Q: What does RPA, on RPBE's structures give for the (110) surface of In2SiTe [I-42d] (sites: 1)?
A: The CO adsorption energy E_ads calculated within the random-phase approximation (RPA) is -0.21 eV.